DFT results

Within DFT (r2SCAN), AlOs₄Nb₂Sc in #123 is found to have a unit cell volume (8 atoms) of 123.9 Å³.
LiRbSe in #129 was studied in hybrid DFT (HSE06), where its volume of the unit cell equals 159.7 Å³ and its number of atoms in the cell equals 6.
Within DFT (r2SCAN), Y₄SiGe₃O₁₄ in #6 is found to have a cell volume V (22 atoms) of 296.3 Å³ and a volume per atom of 13.47 Å³.
ReMo₂NbS₈ in #44 was studied in optB88-vdW, where its volume of the unit cell equals 447.6 Å³, its number of formula units Z equals 2 and its volume per atom equals 18.65 Å³.
Re3OsN in P63mc was studied in DFT (r2SCAN), where its conventional cell volume equals 126.0 Å³ and its number of formula units Z equals 2.
Within SevenNet-0 (machine-learned potential), Al₄CuRu in #123 is found to have a cell volume V of 101.8 Å³ and a number of formula units Z of 1.
AgNiMn₂ in #123 was studied in DFT (PBE), where its unit cell volume (Z = 1) equals 57.99 Å³.
Within PET-MAD-S 1.6 (machine-learned potential), antimony trifluoride in #63 is found to have a unit cell volume of 235.2 Å³ and a number of atoms in the cell of 16.
Within PET-OMat-S (machine-learned potential), Sc5ZrAu4 in P4/mmm is found to have a cell volume of 204.9 Å³ and a number of formula units Z of 1.
Within DFT (PBEsol), Cu₂TeSe in #99 is found to have a volume of the unit cell of 78.76 Å³ and a number of formula units Z of 1.
Within DFT (r2SCAN), AlInSb₂ in #25 is found to have a cell volume V of 386.3 Å³ and a number of atoms in the cell of 12.
Within hybrid DFT (HSE06), PtMgLiSb in #216 is found to have a volume of the unit cell (Z = 4) of 270.5 Å³.